Computed values

Within r2SCAN meta-GGA, Be2SiSe4 [I-4, #82] is found to have a unit-cell volume (Z = 2) of 281.0 Å³.
Hf3Sn [Pm-3m, #221] was studied in HISS, where its unit-cell volume equals 86.85 Å³ and its number of atoms in the cell equals 4.
Y2NiCu3Ga4 [P-4m2] was studied in r2SCAN meta-GGA, where its unit-cell volume equals 165.9 Å³ and its number of formula units Z equals 1.
Within r2SCAN meta-GGA, Cs2MgFe(CN)6 (cesium magnesium ferrocyanide) [Fm-3m, #225] is found to have a unit-cell volume of 1120 Å³ and a number of formula units Z of 4.
CaCdZn3Se5 [Imm2, #44] was studied in optPBE-vdW, where its unit-cell volume equals 545.2 Å³ and its number of formula units Z equals 2.
Within r2SCAN meta-GGA, chalcopyrite silver aluminum disulfide is found to have a unit-cell volume of 339.0 Å³ and a number of formula units Z of 4.
Within r²SCAN+D3(BJ), FrPtH2 [Cmcm, #63] is found to have a unit-cell volume (16 atoms) of 360.1 Å³ and a volume per atom of 22.51 Å³.
Within rVV10, B4N3As [Amm2] is found to have a unit-cell volume (Z = 4) of 362.2 Å³.
Within r2SCAN meta-GGA, La2TeH4 [R-3m, #166] is found to have a unit-cell volume (hexagonal axes, Z = 3) of 352.1 Å³.
Within DFT (PBEsol), InGaAl3P5 [Imm2, #44] is found to have a unit-cell volume (20 atoms) of 426.1 Å³.
Sc2YGa2N5 [R3m, #160] was studied in DFT (PBEsol), where its unit-cell volume (hexagonal axes, Z = 3) equals 332.3 Å³ and its volume per atom equals 11.08 Å³.
AuAl3As2Se2 [P-4m2, #115] was studied in DFT (PBEsol), where its unit-cell volume equals 187.2 Å³ and its number of atoms in the cell equals 8.
Within DFT (PBEsol), Zr2GeIrTe2 [P-4m2, #115] is found to have a unit-cell volume (Z = 1) of 124.4 Å³ and a volume per atom of 20.73 Å³.
Within r²SCAN+rVV10, GaCrMoTe4 [Cm] is found to have a unit-cell volume (Z = 18) of 3273 Å³ and a volume per atom of 25.98 Å³.
SrGa4 [I4/mmm, #139] was studied in r2SCAN meta-GGA, where its unit-cell volume equals 209.5 Å³ and its number of atoms in the cell equals 10.
Within r2SCAN meta-GGA, Sr2AgSn3 [Pmm2, #25] is found to have a unit-cell volume of 186.5 Å³ and a number of formula units Z of 1.
Within r2SCAN meta-GGA, Ti7Ge [Pm-3, #200] is found to have a unit-cell volume (Z = 1) of 133.5 Å³.
TiSiC2 [R3m, #160] was studied in DFT (PBEsol), where its unit-cell volume (hexagonal axes) equals 277.8 Å³ and its number of atoms in the cell equals 24.
HfMnRuRh [F-43m, #216] was studied in PET-OMat-S (machine-learned potential), where its unit-cell volume equals 248.0 Å³ and its number of formula units Z equals 4.
Ta6GeSb [Pm-3, #200] was studied in r2SCAN meta-GGA, where its unit-cell volume (Z = 1) equals 141.5 Å³.
Mn3NCl3 [Pm-3m, #221] was studied in PET-OMat-S (machine-learned potential), where its unit-cell volume (7 atoms) equals 122.5 Å³.
Hf2NiPt [Amm2, #38] was studied in r2SCAN meta-GGA, where its unit-cell volume (8 atoms) equals 139.6 Å³.
Within r2SCAN meta-GGA, Eu2TiO4 [I4/mmm] is found to have a unit-cell volume of 185.9 Å³ and a number of formula units Z of 2.
Ag8S3O [F-43m, #216] was studied in SevenNet-l3i5 (machine-learned potential), where its unit-cell volume equals 1198 Å³ and its number of formula units Z equals 4.